| crystal | symmetry | method | remark | polycrystalline P-wave velocity [km/s] | transverse elastic wave velocity in the polycrystal [km/s] | Debye characteristic temperature from elastic data [K] |
|---|---|---|---|---|---|---|
| ordered Fr$_{2}$Se$_{0.5}$S$_{2.5}$ | Cm | DFT (PBEsol) | - | 2.008 | 1.117 | 113.3 |
| Cs$_{3}$RbAs$_{4}$H$_{4}$ | P1 | DFT (PBEsol) | doubtful: it relaxed to a cell whose proportions differ from the given one's by over 8% | 2.238 | 1.270 | 140.4 |